{"compound": "Mg8Cu", "space_group": "I4/mmm", "method": "r2SCAN", "permittivity at 633 nm (ε1)": -33, "permittivity at 633 nm (ε2)": 13}
{"compound": "MgYSi2", "space_group": "I41/amd", "method": "r2SCAN", "permittivity at 633 nm (ε1)": 2.5, "permittivity at 633 nm (ε2)": 21}
{"compound": "Sr2MgCu3As4", "space_group": "P-4m2", "method": "r2SCAN", "permittivity at 633 nm (ε1)": 8.9, "permittivity at 633 nm (ε2)": 5.4}
{"compound": "HoTiGe", "space_group": "P4/nmm", "method": "r2SCAN", "permittivity at 633 nm (ε1)": 11, "permittivity at 633 nm (ε2)": 18}